Computed values

crystal & space group & case & theory & Seebeck coefficient α for a doping density of 1e+18/cm³ at 600 K [uV/K] & Seebeck coefficient α for a doping density of 1e+19/cm³ at 600 K [uV/K] & Seebeck coefficient α for a doping density of 1e+20/cm³ at 600 K [uV/K] & Seebeck coefficient α for a doping density of 1e+21/cm³ at 600 K [uV/K] \\
\hline
NbNiAs & Pnma & hole carriers & HSE06 with spin–orbit coupling & 9 & 10 & 17 & 51 \\